Simulation summary

Formula, Symmetry, Method, Result
rhombohedral F3PS4Sn3, "R3, No. 146", r2SCAN meta-GGA, highest lattice vibrational frequency 565 cm^-1; frequency of the highest longitudinal optical (LO) mode at the Γ point 561 cm^-1; DOS-weighted average phonon frequency ω_av 210 cm^-1; equivalent Debye temperature for the first phonon frequency moment 402 K; largest gap in the phonon spectrum 72 cm^-1; zero-point vibrational energy 39.0 meV per atom
orthorhombic Cr6Ge6Ho, "Amm2, No. 38", r2SCAN meta-GGA, highest lattice vibrational frequency 327 cm^-1; DOS-weighted average phonon frequency ω_av 177 cm^-1; equivalent Debye temperature for the first phonon frequency moment 340 K; largest gap in the phonon spectrum 0 cm^-1; zero-point vibrational energy 33.0 meV per atom; constant-volume specific heat capacity at 298 K 0.332 J/(g K)
SrNbF7, P21/m, r2SCAN meta-GGA, highest lattice vibrational frequency 686 cm^-1; frequency of the highest longitudinal optical (LO) mode at the Γ point 686 cm^-1; DOS-weighted average phonon frequency ω_av 291 cm^-1; equivalent Debye temperature for the first phonon frequency moment 558 K; largest gap in the phonon spectrum 31 cm^-1; zero-point vibrational energy 54.1 meV per atom
monoclinic Nb2O5, "P21/m, No. 11", r2SCAN+rVV10, highest lattice vibrational frequency 1025 cm^-1; frequency of the highest longitudinal optical (LO) mode at the Γ point 1025 cm^-1; DOS-weighted average phonon frequency ω_av 389 cm^-1; equivalent Debye temperature for the first phonon frequency moment 746 K; largest gap in the phonon spectrum 0 cm^-1; zero-point vibrational energy 72.3 meV per atom
orthorhombic EuGe2Ir, "Cmcm, No. 63", r2SCAN meta-GGA, highest lattice vibrational frequency 255 cm^-1; DOS-weighted average phonon frequency ω_av 131 cm^-1; equivalent Debye temperature for the first phonon frequency moment 252 K; largest gap in the phonon spectrum 0 cm^-1; zero-point vibrational energy 24.4 meV per atom; constant-volume specific heat capacity at 298 K 0.196 J/(g K)
orthorhombic CO3Zn, "Pnma, No. 62", r2SCAN meta-GGA, highest lattice vibrational frequency 1584 cm^-1; frequency of the highest longitudinal optical (LO) mode at the Γ point 1584 cm^-1; DOS-weighted average phonon frequency ω_av 551 cm^-1; equivalent Debye temperature for the first phonon frequency moment 1058 K; largest gap in the phonon spectrum 258 cm^-1; zero-point vibrational energy 102.5 meV per atom
orthorhombic AlGaO3, "Pna21, No. 33", r2SCAN meta-GGA, highest lattice vibrational frequency 852 cm^-1; frequency of the highest longitudinal optical (LO) mode at the Γ point 852 cm^-1; DOS-weighted average phonon frequency ω_av 438 cm^-1; equivalent Debye temperature for the first phonon frequency moment 841 K; largest gap in the phonon spectrum 0 cm^-1; zero-point vibrational energy 81.5 meV per atom
monoclinic MnO6TeZn2, "C2/c, No. 15", r2SCAN+U, highest lattice vibrational frequency 758 cm^-1; frequency of the highest longitudinal optical (LO) mode at the Γ point 758 cm^-1; DOS-weighted average phonon frequency ω_av 356 cm^-1; equivalent Debye temperature for the first phonon frequency moment 684 K; largest gap in the phonon spectrum 30 cm^-1; zero-point vibrational energy 66.3 meV per atom